First-principles data

BEEF-vdW predicts that CdSc2S4 (Fd-3m) has a unit cell volume of 1281 Å³, a number of atoms in the cell of 56 and a volume per atom of 22.87 Å³.
SevenNet-l3i5 (machine-learned potential) predicts that Ba2Bi2O2Se3 (C2/m) has a volume of the conventional unit cell of 495.0 Å³, a number of atoms in the cell of 18 and a volume per atom of 27.50 Å³.
MACE-MPA-0 (machine-learned potential) predicts that orthorhombic Zr2SrBaO6 (Amm2) has a volume of the conventional unit cell of 302.5 Å³, a number of atoms in the cell of 20 and a volume per atom of 15.13 Å³.
DFT-r2SCAN gives KLiReF6 (P-31c) a unit cell volume (Z = 2) of 279.2 Å³.
DFT-PBEsol gives hexagonal BaSi2 (barium disilicide) (P6/mmm) a unit cell volume of 72.40 Å³, a number of atoms in the cell of 3 and a volume per atom of 24.13 Å³.
DFT-HSE06 predicts that Mg3Hg3Se5Te (P3m1) has a cell volume (Z = 1) of 346.3 Å³ and a volume per atom of 28.86 Å³.
DFT-PBE predicts that B1 strontium sulfide has a volume of the unit cell of 222.7 Å³, a number of atoms in the cell of 8 and a volume per atom of 27.84 Å³.
r²SCAN+rVV10 predicts that hexagonal Ti3Hf (P6/mmm) has a unit-cell volume of 221.8 Å³ and a number of atoms in the cell of 12.
DFT-PBE predicts that orthorhombic SnTi2Ba3O9 (Pmm2) has a unit cell volume (15 atoms) of 208.2 Å³ and a volume per atom of 13.88 Å³.
r²SCAN+SOC gives tetragonal AlAu2Zn (P4/mmm) a cell volume V of 62.67 Å³, a number of atoms in the cell of 4 and a volume per atom of 15.67 Å³.
DFT-PBEsol gives monoclinic TiSrBaS4 (P21/m) a unit cell volume of 363.6 Å³ and a number of atoms in the cell of 14.
DFT-r2SCAN predicts that Pb3Hf2TiO9 (P3m1) has a unit cell volume (15 atoms) of 205.4 Å³.
AM05 gives tetragonal CuNiZrSi2 (I-4m2) a unit cell volume (10 atoms) of 136.5 Å³ and a volume per atom of 13.65 Å³.
r²SCAN+U predicts that orthorhombic RuFeO4 (Cmmm) has a unit-cell volume of 126.0 Å³, a number of formula units Z of 2 and a volume per atom of 10.50 Å³.
DFT-r2SCAN predicts that triclinic Ag3HSe2O8 (P-1) has a unit cell volume (Z = 1) of 188.0 Å³.
PET-OMat-S+D3(BJ) (machine-learned potential) gives WMoS2Se2 (P3m1) a unit cell volume of 111.6 Å³, a number of atoms in the cell of 6 and a volume per atom of 18.60 Å³.